Simulation summary

| crystal | space group | system | functional | remark | result |
|---|---|---|---|---|---|
| RbLaTeSe | #160 | - | HSE | - | theoretical bandgap 2.40 eV |
| Bi<sub>2</sub>O<sub>2</sub>(SO<sub>3</sub>) | #1 | - | r²SCAN | signs depend on the cell's orientation | electronic contribution to the Pockels coefficient r<sub>22</sub> 1.03 pm/V; electronic contribution to the Pockels coefficient r<sub>31</sub> -0.16 pm/V; electronic contribution to the Pockels coefficient r<sub>21</sub> -0.35 pm/V; electronic contribution to the Pockels coefficient r<sub>11</sub> -1.28 pm/V; electronic contribution to the Pockels coefficient r<sub>51</sub> 0.39 pm/V; electronic contribution to the Pockels coefficient r<sub>61</sub> 0.04 pm/V |
| Mn<sub>7</sub>In<sub>2</sub>O<sub>6</sub> | #12 | - | vdW-DF-C09 | - | electronic DOS in a window of about ±0.4 eV centered on the Fermi energy 0.562 states/eV per atom; spin polarization P close to the Fermi level 12.05 %; largest on-site spin moment 4.048 μB |
| CuIrO<sub>4</sub> | #65 | - | r²SCAN | - | net magnetization 0.00 μ_B/atom |
| MgZrAg | #129 | - | r²SCAN | - | shear modulus G 42 GPa; E 106 GPa |
| NiTi<sub>4</sub>(PO<sub>4</sub>)<sub>6</sub> | #148 | - | r2SCAN+U | - | μ_Ni 1.76 μB |
| Pm-3m NdHg(111) on R-3c RhF3(01-12) | - | - | r2SCAN+rVV10 | this method failed a lab check: work of separation | interfacial work of separation 3.97 J/m² |
| Ni<sub>4</sub>Zn<sub>3</sub>Al | #139 | - | vdW-DF3-opt2 | - | electronic DOS in a window of about ±0.2 eV centered on the Fermi energy 0.361 states/eV per atom |
| Zr<sub>2</sub>SnN<sub>4</sub> (211) | #227 | - | r2SCAN+rVV10 | - | E<sub>surf</sub> 1.98 J/m² |
| MnTeSe | P3m1 | - | r2SCAN+rVV10 | - | bulk modulus B<sub>0</sub> 39 GPa |
| W4B3 | C2/m | (001) surface | r²SCAN | - | E<sub>surf</sub> 2.90 J/m² |
| zinc-blende GeSi | - | - | Meep, on r2SCAN with the gap of HSE06 | - | wire-grid polarization extinction ratio (PER) at 365 nm 41.2 dB; optical transmittance of the wire grid at a wavelength of 365 nm 44 % |
| EuMgH<sub>4</sub> | #36 | - | r²SCAN | - | vibrational free energy F<sub>vib</sub> at T = 50 K 124 meV per atom; vibrational free energy F<sub>vib</sub> at T = 100 K 122 meV per atom; vibrational free energy F<sub>vib</sub> at T = 200 K 114 meV per atom; vibrational free energy F<sub>vib</sub> at T = 298 K 102 meV per atom; vibrational free energy F<sub>vib</sub> at T = 600 K 39 meV per atom; vibrational free energy F<sub>vib</sub> at T = 1000 K -91 meV per atom |
| Be<sub>4</sub>CdTe<sub>5</sub> | #119 | uniaxial [001] strain of +0.8% | HISS | - | volume 24.5 Å³ per atom |
| Ca2HfZrN4 | P2/m | holes | r2SCAN with spin–orbit coupling | The undoped crystal's own electrons and holes change the coefficient by 10 μV/K or more up to 10¹⁸ per cm³ at 900 K, and the second set's often at heavier doping and lower temperature too. Those values hang on the gap, and on giving electrons and holes the same relaxation time. r2SCAN usually makes a gap too narrow. HSE06 gives these bands a gap of 1.37 eV | absolute Seebeck coefficient S(T = 900 K) at doping level N = 1e+18 cm⁻³ 252 μV/K; absolute Seebeck coefficient S(T = 900 K) at doping level N = 1e+19 cm⁻³ 432 μV/K; absolute Seebeck coefficient S(T = 900 K) at doping level N = 1e+20 cm⁻³ 252 μV/K; absolute Seebeck coefficient S(T = 900 K) at doping level N = 1e+21 cm⁻³ 122 μV/K |
| Rh4Pt6NiRu | P-1 | - | HSE12s | - | theoretical bandgap 0.00 eV |
| ZrSn<sub>2</sub>S<sub>2</sub>Se<sub>4</sub> | #12 | - | rev-vdW-DF2 | - | softest optical mode frequency at q = 0 (negative if unstable) 16.44 cm⁻¹ |
| CoRuSe<sub>4</sub> | #14 | - | HSE | - | theoretical spin-resolved band gap (one channel) 1.46 eV |
| Rb<sub>3</sub>PrPm<sub>2</sub>S<sub>6</sub> | #12 | - | r2SCAN+rVV10 | - | volume 28.9 Å³ per atom |
| Y<sub>6</sub>SbAs<sub>2</sub>P<sub>3</sub> | #12 | - | r²SCAN | - | Y 4d PDOS per atom integrated over occupied states 1.9; Sb 5s PDOS per atom integrated over occupied states 1.5; DOS-weighted average of E − E<sub>F</sub> over occupied Sb 5s states -8.95 eV; Sb 5p PDOS per atom integrated over occupied states 3.8; DOS-weighted average of E − E<sub>F</sub> over occupied Sb 5p states -1.99 eV; As 4s PDOS per atom integrated over occupied states 1.5 |
| MgHfN<sub>2</sub> | #62 | - | GGA-PBEsol | - | softest optical mode frequency at q = 0 (negative if unstable) 80.02 cm⁻¹; average lattice thermal conductivity at 300 K 24.20 W m⁻¹ K⁻¹; average lattice thermal conductivity of the isotopically pure crystal at 300 K 24.59 W m⁻¹ K⁻¹ |
| amorphous 50.4Al<sub>2</sub>O<sub>3</sub>-24.1SiO<sub>2</sub>-18BaO-7.5SrO (mol%) | - | - | r2SCAN+rVV10 | a learned potential made the glass | average Al Born effective charge Z* 2.65 e; average Ba Born effective charge Z* 2.63 e; average O Born effective charge Z* -1.81 e; average Si Born effective charge Z* 3.06 e; average Sr Born effective charge Z* 2.45 e |
| LaPd<sub>4</sub>Au | #65 | - | r²SCAN | - | unscreened Drude plasma energy 4.09 eV; lowest principal unscreened plasma frequency 3.82 eV; first (lowest) plasmon energy 8.24 eV; plasmonic quality factor −ε<sub>1</sub>/ε<sub>2</sub> at 633 nm 0.09; solar absorptance of an opaque sample 41 %; daylight transmittance of a 10 nm film 20 % |
| V<sub>6</sub>Cr<sub>2</sub>Mo<sub>3</sub>In | #71 | - | HSE | - | electronic DOS in a window of about ±0.4 eV centered on the Fermi energy 0.548 states/eV per atom |